Computed values

amorphous Si50Y29La21 oxide | r2SCAN+rVV10 (remark: a learned potential made the glass) | mean Born charge (La): 4.02 e | mean Born charge (O): -2.00 e | mean Born charge (Si): 3.18 e | mean Born charge (Y): 3.70 e